First-principles data

Cs3Rb2KH6 (space group C2/m, no. 12) / r2SCAN+rVV10 / E_above_hull: 13 meV atom⁻¹ / E_coh: 1.86 eV/atom / D_calc: 3.06 g/cm3
NaYP2O7 (space group P21) / r²SCAN / nearest-neighbour P–O distance: 1.51 angstrom / nearest-neighbour Y–O distance: 2.19 angstrom / nearest-neighbour Na–O distance: 2.33 angstrom
hexagonal Ga2S3, -1% biaxial strain parallel to (0001) / r²SCAN / lowest zone-center optical phonon frequency (negative if imaginary): 44.96 1/cm / average ε∞: 5.532 / mean long-wavelength refractive index: 2.352 / birefringence Δn (ne − no): 0.034; vs expt.: unstrained Ga2S3 (β, monoclinic, Cc): size of the birefringence = 0.0239 (single crystal); unstrained Ga2S3 (γ, F-43m): electronic permittivity = 5.8 (298 K, infrared reflectivity)
Cu2ZnHfS4 (space group I-42m, no. 121) / r²SCAN (remark: signs depend on the cell's orientation) / electronic contribution to the Pockels coefficient r41: -1.49 pm/V / electronic contribution to the Pockels coefficient r63: -1.59 pm/V
Cu4FeGe2S7 (space group C2, no. 5) / GW (G0W0@r2SCAN) / quasiparticle weight at the valence band maximum: 0.64 / quasiparticle renormalization factor Z at the CBM: 0.74
HfTaCo3Ga (space group P6_3mc, no. 186), spin polarisation off / r²SCAN / E_form: -0.2 eV/atom
GdPd2Al3 (space group P6/mmm, no. 191) / r²SCAN / D(E) averaged from about 0.2 eV below to about 0.2 eV above EF: 0.419 states/eV per atom / spin polarization near the Fermi level: -9.06 % / largest local spin magnetic moment μ_spin: 6.844 μB
Rb2Ni3F8 (space group C2/m, no. 12) / r2SCAN+U / saturation magnetisation μ_0M_s: 0.34 T